First-principles data

r²SCAN + spin-orbit coupling run on KNaO [P4/nmm], electrons finished: maximum S²σ/τ at room temperature = 2.6 ×10¹⁰ W/(m K² s), maximum S²σ/τ at 600 K = 7.1 ×10¹⁰ W/(m K² s), maximum S²σ/τ at 900 K = 13 ×10¹⁰ W/(m K² s)
HSEsol run on MgTiN2 [No. 166] finished: formation energy per atom = -1.57 eV per atom
r²SCAN run on CuAlSiO4 [No. 82] finished: hole effective mass m_h* harmonically averaged over directions = 8.748 m₀, modulus of rigidity (Hill average) = 35.97 GPa, isotropic Young's modulus in the Voigt–Reuss–Hill (VRH) scheme = 96.05 GPa, C11 = 120.7 GPa, C12 = 70.01 GPa
LDA run on CaCu2SiSe4 [No. 121] finished: lowest zone-center optical phonon frequency (negative if imaginary) = 23.92 cm^-1
HSE run on Sc2CSe [No. 194], constrained to the Y2CSe lattice finished: computed band-gap energy = 0.50 eV
r²SCAN run on YCuZnP2 [No. 156], at a temperature of 600 K finished: median group velocity v_g of the heat carriers in the most thermally resistive direction = 2.1 km s⁻¹, median relaxation time τ of the heat carriers in the most thermally resistive direction = 7.6 ps
HSE run on Sr3AlAs3 [No. 64], (201)-oriented surface, outermost layer Sr, subsurface As, Sr, As, Al, Sr, As and Sr, from the bulk band edges finished: surface ionization energy = 3.64 eV
r²SCAN run on ordered KNa0.5Li0.5S0.5Se0.5 [No. 25] (remark: doubtful) finished: hole effective mass m_h* harmonically averaged over directions = 1.380 m₀
GGA-PBEsol run on In3Al3Sb2As4 [No. 156] (remark: without LO-TO splitting) finished: top zone-centre optical mode = 361 cm^-1
r²SCAN run on 2H-aluminum nitride, defect pair of aluminum-site zirconium and aluminum-site zirconium finished: lowest total energy found for defects 4.37 Å apart minus that of the nearest pair in the +2 charge state = -0.19 eV
r²SCAN+U run on ferroferric oxide [No. 74] finished: effective valence band density of states (300 K) = 1e+20 per cm³, VB1–VB2 splitting in the spin channel of the VBM = 0.00 eV, energy distance to the opposite-spin VBM = 0.94 eV
PET-MAD-S 1.6 (machine-learned potential) run on ordered Rb0.5Li0.5HCl2 [No. 23] finished: B_0 = 15 GPa
r²SCAN run on TiIr6Al5 [Immm] finished: C11 = 418 GPa, C12 = 195 GPa, C13 = 155 GPa, C22 = 319 GPa, C23 = 198 GPa, C33 = 415 GPa
r²SCAN run on La2Au6Sn [No. 164] finished: average volume per atom = 22.7 Å³ per atom
r²SCAN+rVV10 run on Sr2GeBr6 [No. 14] finished: average volume per atom = 30.4 Å³ per atom
r²SCAN+rVV10 run on MoSi2N4 monolayer supported on Pt(111) finished: work of separation without relaxation = 0.552 J/m², sheet-to-surface distance = 3.11 Å, contact work function = 5.82 eV, shift of the vacuum level caused by the 2D overlayer = -0.921 eV
r²SCAN run on α-Sn [Fd-3m], +2% biaxial strain in the (111) plane finished: a-axis length = 6.632 Å, ρ_calc = 5.409 g cm⁻³, average nearest-neighbor distance = 2.851 Å, shortest bond length from Sn to its first coordination sphere = 2.851 Å, maximum first-shell bond length around tin = 2.879 Å, strain perpendicular to the (111) plane = -1.105 % [experimental value: unstrained Sn (gray, Fd-3m): density = 5.76 g/cm³; unstrained Sn (grey, Fd-3m): a = 6.49 Å (293 K)]
r²SCAN+U+rVV10 run on Rb2MoCl6 [No. 166] finished: average volume per atom = 27.1 Å³ per atom
r²SCAN+rVV10 run on YInSe3 [No. 160] finished: area-normalized exfoliation energy = 23.2 meV/Å^2, energy per atom required to isolate a layer from the bulk = 69 meV atom⁻¹, interlayer binding energy for an energetically more favourable stacking = 24.2 meV/Å^2, vacuum potential jump across the isolated layer = 2.00 eV, geometric thickness of one layer (without vdW radii) = 6.76 Å
r²SCAN run on PbCrO3 [Pm-3m] finished: Curie point temperature = 243 K, mean-field critical temperature = 315 K, θ_CW = 315 K, bandwidth of the spin-wave dispersion = 123 meV [experimental value: Curie-Weiss temperature = -240 K]
r²SCAN run on melt-quenched amorphous (Ta2O5)0.336(SiO2)0.322(HfO2)0.28(Al2O3)0.063 (remark: a learned potential made the glass) finished: static dielectric constant = 12.068
HSE run on Ba3Fe2O6 [No. 14] finished: formation energy per atom = -2.33 eV per atom
r²SCAN+rVV10 run on C10H14N8NiO2 [C2/m] finished: average Bader charge of Ni = 1.39 e, average Bader charge of C = 1.13 e, average Bader charge of O = -1.23 e, average Bader charge of N = -1.40 e, average Bader charge of H = 0.07 e
r²SCAN run on NiRhCuSb [No. 216] finished: unscreened Drude plasma energy = 6.21 eV, position of the lowest plasmon resonance = 19.38 eV, localized surface plasmon resonance quality factor −ε_1/ε_2 at 633 nm = 0.18, solar absorptance α_s (opaque) = 42 %, visible light transmittance of a 10 nm film = 41 %, absorptive part ε_2 of the interband dielectric function averaged from 800 to 2500 nm = 11
AM05 run on BaAuSn3 [No. 107] finished: formation energy per atom = -0.56 eV per atom
r²SCAN+rVV10 run on t-HfO2(001) (distorted by relaxation)/tetragonal MoO2(001) interface (remark: this method missed its lab check) finished: static dielectric constant κ of the film's parent bulk crystal perpendicular to the interface = 16.9, bulk high-frequency dielectric constant of the film material along the film normal = 4.48
GGA-PBEsol run on Ti4AlC2Se [No. 187] finished: room-temperature resistivity = 16.7 μΩ cm
r²SCAN+rVV10 run on La4AsSe3 [I4/mmm] finished: ε_2^inter(3 eV) = 3.3, ε_2^inter(5 eV) = 6.9
HSE run on SrVHO2 [No. 123] finished: computed minimum direct band gap = 2.49 eV
r²SCAN+U run on FeBrO2 [P2/c] finished: max. atomic-sphere spin moment m_s = 4.00 μ_B
r²SCAN run on ZnV2Te2O10 [No. 2] finished: mean onsite force constant of the zinc atoms = 115 N/m, mean onsite force constant of the vanadium atoms = 564 N/m, mean onsite force constant of the tellurium atoms = 392 N/m, mean onsite force constant of the oxygen atoms = 228 N/m
r²SCAN run on CuAl2-type Ta2Ni [No. 140], (312)-oriented surface, spin polarization neglected finished: work function Φ = 4.25 eV